## Mo3TiB4 (Amm2)
r²SCAN results
cell volume V: 164.2 Å³
number of formula units Z: 2

## Co2O5S (I41/amd)
r²SCAN+U+rVV10 results
unit cell volume (Z = 4): 359.0 Å³

## Nb2CS2 (R-3m)
r²SCAN+D3 results
unit cell volume (hexagonal axes, Z = 3): 235.8 Å³

## HfRu2N3 (P-3m1)
GGA-PBEsol results
unit cell volume (6 atoms): 59.80 Å³

## BiCs2SbO4 (C2)
PET-OMat-S+D3(BJ) (machine-learned potential) results
unit-cell volume (16 atoms): 386.3 Å³

## NiCaBa (P21/m)
GGA-PBEsol results
unit cell volume: 197.8 Å³
number of atoms in the cell: 6

## Ta4AlS8 (F-43m)
r²SCAN results
unit cell volume: 993.2 Å³
number of atoms in the cell: 52
volume per atom: 19.10 Å³

## ZnHgCdSe3 (C2221)
PET-OMat-S (machine-learned potential) results
volume of the unit cell (24 atoms): 671.2 Å³
volume per atom: 27.97 Å³

## SnNi (P63/mmc)
GGA-PBEsol results
volume of the unit cell (4 atoms): 67.04 Å³
volume per atom: 16.76 Å³

## NaS3 (P21/c)
r²SCAN results
unit cell volume: 389.9 Å³
number of atoms in the cell: 16

## Al2In2BN5 (R3m)
PET-OMat-S (machine-learned potential) results
conventional cell volume (hexagonal axes): 353.5 Å³
number of formula units Z: 3

## V2Si4O11 (P-1)
r²SCAN+U results
unit cell volume: 392.0 Å³
number of formula units Z: 2

## DyAsO4 (I41/amd)
PBEsol+U results
unit cell volume (Z = 4): 315.4 Å³

## Sn2Mg (R-3m)
DFT-LDA results
unit cell volume (hexagonal axes): 236.2 Å³
number of formula units Z: 3
volume per atom: 26.24 Å³

## ZnCa2Li (Fm-3m)
DFT-LDA results
unit cell volume: 388.3 Å³
number of atoms in the cell: 16

## MnCu4Te4 (C2/m)
r²SCAN+U results
unit cell volume (Z = 2): 410.2 Å³

## SrKCO3F (P-6m2)
r²SCAN results
volume of the conventional unit cell: 112.7 Å³
number of atoms in the cell: 7
volume per atom: 16.09 Å³

## CsCl-type RuSc
MACE-MPA-0 (machine-learned potential) results
volume of the conventional unit cell: 33.29 Å³
number of atoms in the cell: 2

## CaY6S8 (Fm-3m)
r²SCAN results
cell volume: 1349 Å³
number of atoms in the cell: 60

## Al (Cmcm)
rVV10 results
cell volume: 70.73 Å³
number of atoms in the cell: 4
volume per atom: 17.68 Å³

## BaCaZn2Sn2 (Cm)
GGA-PBEsol results
unit cell volume: 315.8 Å³
number of atoms in the cell: 12

## CrTb8Te13Cl (Cmc21)
r²SCAN results
conventional cell volume (Z = 4): 2655 Å³

## AlSbO4 (P3121)
vdW-DF2 results
unit cell volume: 291.9 Å³
number of atoms in the cell: 18
volume per atom: 16.21 Å³

## Ta5Mn4Co (P4/mmm)
r²SCAN results
unit cell volume (10 atoms): 141.9 Å³